* AlB₂Sb₃ (space group Fmm2, #42): rev-vdW-DF2 unit-cell volume (24 atoms) 608.7 Å³
* Li₃CuU₂S₆ (space group P1̄, #2): r²SCAN unit-cell volume 492.5 Å³, number of formula units Z 2
* CeIrSi (space group P2₁3, #198): r²SCAN unit-cell volume (Z = 4) 255.2 Å³, volume per atom 21.27 Å³
* BaMgF4 (space group C2/c): r²SCAN unit-cell volume 373.2 Å³, number of atoms in the cell 24
* Mo₂W₅ (space group R3̄m, #166): optB88-vdW unit-cell volume (hexagonal axes, 21 atoms) 337.5 Å³
* NaMgCuF₆ (space group P312, #149): GGA-PBEsol unit-cell volume (9 atoms) 113.0 Å³, volume per atom 12.55 Å³
* Ta₅Pt (space group Cmmm, #65): EAM (force field) unit-cell volume 214.2 Å³, number of formula units Z 2
* Ta2Mo (space group P-3m1): GGA-PBEsol unit-cell volume 100.4 Å³, number of formula units Z 2
* PbSnSTe (space group Pmmn, #59): r²SCAN unit-cell volume (Z = 2) 236.0 Å³
* demicheleite-(Cl) (bismuth sulfochloride): optB86b-vdW unit-cell volume (Z = 4) 308.0 Å³
* Sr2ZrPbO6 (space group Pmma): MACE-MPA-0+D3(BJ) (machine-learned potential) unit-cell volume (20 atoms) 291.7 Å³
* GaInSb₂ (space group P3m1, #156): MACE-MPA-0 (machine-learned potential) unit-cell volume 131.6 Å³, number of atoms in the cell 4
* Al₃PAs₂ (space group Imm2, #44): PET-OMat-S (machine-learned potential) unit-cell volume (Z = 2) 271.2 Å³
* GeSi₂Te₅ (space group P2₁/c, #14): r2SCAN+rVV10 unit-cell volume (Z = 4) 1045 Å³, volume per atom 32.66 Å³
* low cristobalite (silica): revPBE+D3 unit-cell volume 151.0 Å³, number of formula units Z 4, volume per atom 12.58 Å³
* MgScPdIn (space group F4̄3m, #216): PET-MAD-S 1.6 (machine-learned potential) unit-cell volume 304.9 Å³, number of formula units Z 4, volume per atom 19.06 Å³